Simulation summary

AlCrLa₃S₇ (P2₁, No. 4), calculated at 300 K; DFT-r2SCAN; percentage ratio of third-order to harmonic forces under classical thermal sampling 18; 4ph percentage of the scattering rate of heat-carrying modes 8; percentage of lattice thermal conductivity from wave-like tunnelling 30
Cl₆HNiRb₂ (C2/m, No. 12); DFT-HSE06; computed lowest direct bandgap 2.04 eV
tetragonal AlInP₂ (100) [zincblende (110)] with a tetragonal CuAlSe₂ (110) overlayer; r²SCAN+rVV10; interface separation work (W_sep) 1.65 J m⁻²; closest atomic contact across the interface 2.23 Å; interface dipole 0.01 eV
Sb₄SeTe₂ (R3̄m, No. 166); r²SCAN+rVV10; maximum ρλ over the transport axes 830 ×10⁻¹⁶ Ω m²
C₃Nb₅TaTe₆ (Cm, No. 8); rVV10; bulk elastic modulus 57 GPa
tetragonal HfSiS (001) with a cubic MgPd (100) overlayer; r²SCAN+rVV10; interface separation energy 1.58 J m⁻²; minimum distance across the interface d_min 2.35 Å; junction contact potential -0.162 eV
Hf4PdZn (Cmmm); DFT-r2SCAN; imaginary dielectric function ε2 (interband only) at 3 eV 18; imaginary dielectric function ε2 (interband only) at 5 eV 8.8
NiSnSr (P4/nmm, No. 129); DFT-r2SCAN; free-carrier plasma frequency 3.67 eV; square root of the mean-square Fermi velocity 3.94 ×10⁵ m/s; ρ·λ 15.1 ×10⁻¹⁶ Ω m²; minimum unscreened plasma frequency 2.19 eV; largest principal plasma frequency 4.23 eV; ρ0λ along the best axis 11.4 ×10⁻¹⁶ Ω m²
cubic MgS (100)/cubic ZrOS (100) heterostructure; r²SCAN+rVV10 with HSE06 band edges; VBM of MgS relative to ZrOS -0.153 eV; CBM of MgS relative to ZrOS 0.200 eV
Hf₂PdRu (Fm3̄m, No. 225); PET-OMAD-S (machine-learned potential); ΔEf -0.65 eV per atom
olivine-type GeNaO₄Sm, calculated at 600 K; DFT-r2SCAN; κ_lat 1.9 W/mK; lattice thermal conductivity without isotope scattering 1.9 W/mK; polycrystalline lattice thermal conductivity (100 nm grain size) 1.6 W/mK; thermal diffusivity due to phonons 0.72 mm²/s; constant-volume volumetric heat capacity ρc_v 2.66 MJ/(m³ K); heat-capacity-weighted phonon–phonon linewidth in per cent of frequency 5.4
Ti3IrO (Cmcm); DFT-r2SCAN; titanium 3d occupation number per atom 2.8; centre of gravity of the occupied Ti 3d states with respect to the Fermi energy -2.28 eV; iridium 5d occupation number per atom 7.9; centre of gravity of the occupied Ir 5d states with respect to the Fermi energy -3.74 eV; oxygen 2p occupation number per atom 4.9; centre of gravity of the occupied O 2p states with respect to the Fermi energy -7.72 eV